* Zr5Pb3O in P63/mcm: DFT (r2SCAN) crystallographic density D_x 9.83 g/cm3, ΔE vs. competing phases 39 meV/atom, cohesion energy 5.31 eV per atom, total DOS at the Fermi energy 0.60 per eV per atom
* ScSb3S6 in C2/m: r2SCAN+rVV10 crystallographic density D_x 4.19 g/cm3, ΔE vs. competing phases 80 meV/atom, cohesion energy 3.82 eV per atom
* Hf36MoSn18P17 in P-3m1: DFT (r2SCAN) crystallographic density D_x 10.26 g/cm3, ΔE vs. competing phases 115 meV/atom, cohesion energy 5.68 eV per atom, total DOS at the Fermi energy 0.58 per eV per atom
* CdMg2S3 in Cc: DFT (r2SCAN) crystallographic density D_x 3.026 g/cm3, mean nearest-neighbor separation 2.464 Å, lattice parameter along the a axis 7.016 Å, b-axis lattice constant 12.16 Å, lattice parameter c 7.021 Å, lattice angle β of the conventional cell 109.5 °
* GeB2Se5 in Cmc21: r2SCAN+rVV10 crystallographic density D_x 5.11 g/cm3, ΔE vs. competing phases 108 meV/atom, cohesion energy 3.90 eV per atom
* Li2C5O5·2H2O in C2/c: r2SCAN+rVV10 crystallographic density D_x 1.83 g/cm3, ΔE vs. competing phases 177 meV/atom, cohesion energy 5.05 eV per atom
* Zr4Se3S5 in Cm: rVV10 crystallographic density D_x 4.344 g/cm3, mean nearest-neighbor separation 2.617 Å, lattice parameter along the a axis 12.97 Å, b-axis lattice constant 7.488 Å, lattice parameter c 6.000 Å, lattice angle β of the conventional cell 90.69 °
* HfZr2N4 in I-42d: DFT (r2SCAN) crystallographic density D_x 8.99 g/cm3, ΔE vs. competing phases 72 meV/atom, cohesion energy 7.03 eV per atom
* CdInSbTe in Pmn21: r2SCAN+rVV10 crystallographic density D_x 5.71 g/cm3, ΔE vs. competing phases 15 meV/atom, cohesion energy 2.66 eV per atom
* Ba2RuO5 in I4mm: DFT (r2SCAN) crystallographic density D_x 5.43 g/cm3, ΔE vs. competing phases 106 meV/atom, cohesion energy 5.13 eV per atom
* amorphous Sb9Se91: r2SCAN+rVV10 (remark: a learned potential made the glass) dens. 4.447 g/cm3
* CoNi5Si3 in Pnma: DFT (r2SCAN) crystallographic density D_x 7.58 g/cm3, ΔE vs. competing phases 0 meV/atom, total DOS at the Fermi energy 0.38 per eV per atom
* LaSc2AlN4 in R3m: DFT (r2SCAN) crystallographic density D_x 5.334 g/cm3, mean nearest-neighbor separation 2.257 Å, lattice parameter along the a axis 3.239 Å, lattice parameter c 32.06 Å, mean La-site bond distance (CN = 6) 2.507 Å
* TiPtSi in P63mc: DFT (r2SCAN) crystallographic density D_x 9.757 g/cm3, mean nearest-neighbor separation 2.515 Å, lattice parameter along the a axis 4.120 Å, lattice parameter c 6.276 Å, minimum distance from Pt to any other atom 2.461 Å
* SrLa3Fe4O12 in Pm: r2SCAN+U crystallographic density D_x 6.36 g/cm3
* HfPt4Se7Te3 in P3m1: r2SCAN+rVV10 crystallographic density D_x 8.948 g/cm3, mean nearest-neighbor separation 2.597 Å, lattice parameter along the a axis 3.825 Å, lattice parameter c 27.74 Å, mean Pt-site bond distance (CN = 6) 2.583 Å
* Co10AlB3 in Fm-3m: DFT (r2SCAN) crystallographic density D_x 7.79 g/cm3, ΔE vs. competing phases 65 meV/atom, cohesion energy 5.09 eV per atom, total DOS at the Fermi energy 0.92 per eV per atom
* Cu2InAlSe4 in I-4: r2SCAN+rVV10 crystallographic density D_x 5.34 g/cm3, ΔE vs. competing phases 4 meV/atom, cohesion energy 3.81 eV per atom
* ThTiO4 in I41/a: r2SCAN+rVV10 crystallographic density D_x 7.33 g/cm3, ΔE vs. competing phases 21 meV/atom, cohesion energy 7.57 eV per atom
* Sr2NbMoO6 in P4/mcc: DFT (r2SCAN) crystallographic density D_x 5.90 g/cm3, ΔE vs. competing phases 5 meV/atom, cohesion energy 6.18 eV per atom
* Sb4(AsN2)(N3)11 in P1: r2SCAN+rVV10 crystallographic density D_x 2.99 g/cm3, ΔE vs. competing phases 630 meV/atom, cohesion energy 3.95 eV per atom
* MnRhGe in Pnma: DFT (r2SCAN) crystallographic density D_x 8.57 g/cm3, ΔE vs. competing phases 23 meV/atom, cohesion energy 4.69 eV per atom, total DOS at the Fermi energy 0.26 per eV per atom
* Hg2SnSiP4 in Aem2: DFT (r2SCAN) crystallographic density D_x 5.968 g/cm3, mean nearest-neighbor separation 2.347 Å, lattice parameter along the a axis 8.176 Å, b-axis lattice constant 8.167 Å, lattice parameter c 11.20 Å
* Ba4HfGe3O12 in P4/mmm: DFT-PBEsol crystallographic density D_x 7.572 g/cm3, mean nearest-neighbor separation 2.094 Å, lattice parameter along the a axis 5.605 Å, lattice parameter c 7.941 Å, mean Ba-site bond distance (CN = 8) 2.780 Å
* C16Co2F24Se8 in P-1: r2SCAN+rVV10 crystallographic density D_x 3.180 g/cm3, mean nearest-neighbor separation 1.465 Å, b-axis lattice constant 9.763 Å, Se-site bond distance averaged over the first neighbor shell 1.870 Å
* amorphous aluminum silicon oxynitride (Si/(Al+Si) = 0.49, N/(N+O) = 0.34): a learned potential dens. 2.827 g/cm3, number density of atoms 84.218 atoms/nm³, mean cationic coordination number 4.161
* a-P0.11Se0.62S0.27: r2SCAN+rVV10 (remark: a learned potential made the glass) mass density ρ_m 3.41 g/cm3
* Ba2HfO4 in I4/mmm: r2SCAN+rVV10 crystallographic density D_x 7.42 g/cm3, ΔE vs. competing phases -9 meV/atom, cohesion energy 6.71 eV per atom
* a-Ge0.38Te0.26S0.36: r2SCAN+rVV10 (remark: a learned potential made the glass) dens. 4.157 g/cm3, Young's modulus 24.229 GPa, mean coordination number 2.763, mean bond length 2.431 Å, ΔE_f -0.128 eV per atom
* InSbF6 in R-3: r2SCAN+rVV10 crystallographic density D_x 4.79 g/cm3, ΔE vs. competing phases 101 meV/atom, cohesion energy 3.92 eV per atom
* Ta4ZnTlC2 in P-6m2: DFT (r2SCAN) crystallographic density D_x 14.01 g/cm3, mean nearest-neighbor separation 2.366 Å, lattice parameter along the a axis 3.152 Å, lattice parameter c 14.02 Å, mean Tl-site bond distance (CN = 12) 3.100 Å
* GaZrTaN4 in Pnma, no spin: DFT (r2SCAN) crystallographic density D_x 7.76 g/cm3, cohesion energy 6.21 eV per atom